- KZr<sub>2</sub>N<sub>2</sub>Se<sub>2</sub> (space group R-3m): r2SCAN unit cell volume (hexagonal axes, Z = 3) 399.8 Å³
- Au3Cu (space group Cmmm): PBEsol unit cell volume (8 atoms) 126.4 Å³
- YRe<sub>2</sub>SiC (space group Cmcm): rev-vdW-DF2 unit cell volume 309.9 Å³, number of atoms in the cell 20
- CaHgO<sub>2</sub> (space group P6<sub>3</sub>/mmc): vdW-DF2 unit cell volume (8 atoms) 149.4 Å³, volume per atom 18.68 Å³
- HfZrAl (space group P6<sub>3</sub>/mmc): r2SCAN unit cell volume (Z = 2) 120.9 Å³, volume per atom 20.15 Å³
- NaLiBr<sub>2</sub> (space group P4/mmm): PET-MAD-S 1.6 (machine-learned potential) unit cell volume 94.80 Å³, number of formula units Z 1
- dhcp aluminum: r2SCAN unit cell volume 63.70 Å³, number of atoms in the cell 4
- Sr<sub>2</sub>Bi<sub>2</sub>S<sub>5</sub> (space group P-3m1): r²SCAN+rVV10 unit cell volume (Z = 1) 239.7 Å³
- K<sub>2</sub>CuNpO<sub>6</sub> (space group I4/m): r²SCAN+U unit cell volume 282.8 Å³, number of formula units Z 2
- GdScUO<sub>6</sub> (space group Pmmn): r2SCAN unit cell volume (Z = 2) 216.2 Å³, volume per atom 12.01 Å³
- Ta2V3CN4 (space group I4/mmm): PBEsol unit cell volume (20 atoms) 189.1 Å³
- Pd<sub>2</sub>NiGa (space group Fmmm): r2SCAN unit cell volume 432.0 Å³, number of atoms in the cell 32, volume per atom 13.50 Å³
- SnPbMg<sub>2</sub>Se<sub>2</sub>Te<sub>2</sub> (space group P3m1): WC unit cell volume 249.3 Å³, number of atoms in the cell 8
- C<sub>14</sub>H<sub>11</sub>N<sub>5</sub> (space group P-1): r²SCAN+rVV10 unit cell volume 564.0 Å³, number of formula units Z 2, volume per atom 9.400 Å³
- HfCd<sub>2</sub> (space group Fd-3m): r2SCAN unit cell volume 494.3 Å³, number of formula units Z 8
- TaPtTe4 (space group P2/m): rev-vdW-DF2 unit cell volume (Z = 1) 163.2 Å³
- SnSiGe<sub>2</sub>O<sub>8</sub> (space group Immm): optB88-vdW unit cell volume (24 atoms) 238.8 Å³
- BiMnO(BO3) (space group Pnma): r²SCAN+U unit cell volume (Z = 4) 372.1 Å³
- NiPd (space group R-3m): PBE unit cell volume (hexagonal axes, 6 atoms) 80.06 Å³, volume per atom 13.34 Å³
- W<sub>3</sub>SnS<sub>4</sub>Te<sub>4</sub> (space group P3m1): PBE+D3(BJ) unit cell volume 261.2 Å³, number of atoms in the cell 12, volume per atom 21.76 Å³
- MgZnHgCl<sub>6</sub> (space group Cm): HSE06+D3(BJ) unit cell volume (18 atoms) 406.6 Å³, volume per atom 22.59 Å³
- Sr3Si5 (space group P-62m): PBE unit cell volume 203.9 Å³, number of atoms in the cell 8
- TaMo (space group Cmmm): EAM (force field) unit cell volume 66.55 Å³, number of atoms in the cell 4, volume per atom 16.64 Å³
- PdCuIn<sub>4</sub> (space group P4/mmm): r2SCAN unit cell volume 127.7 Å³, number of formula units Z 1
- Ca<sub>2</sub>CuO<sub>3</sub> (dicalcium cuprate) (space group Immm): HSE06 unit cell volume 149.9 Å³, number of atoms in the cell 12
- Ti<sub>2</sub>Pt<sub>3</sub> (space group Cmcm): r2SCAN unit cell volume 311.8 Å³, number of formula units Z 4
- CaMg2Se3 (space group Immm): PBEsol unit cell volume 263.7 Å³, number of formula units Z 2, volume per atom 21.97 Å³
- BaZnCuSi (space group R3m): PET-MAD-S 1.6 (machine-learned potential) unit cell volume (hexagonal axes, Z = 3) 265.1 Å³, volume per atom 22.09 Å³
- La<sub>2</sub>Pt<sub>2</sub>SiGe<sub>3</sub> (space group Amm2): PBEsol unit cell volume 325.0 Å³, number of atoms in the cell 16
- Nb6MoCr (space group I4/mmm): r2SCAN unit cell volume (16 atoms) 269.5 Å³
- Mo<sub>4</sub>Ag (space group I4/mmm): PBEsol unit cell volume 157.5 Å³, number of formula units Z 2
- pseudobrookite Ga<sub>2</sub>TiO<sub>5</sub>: r²SCAN+rVV10 unit cell volume 352.3 Å³, number of atoms in the cell 32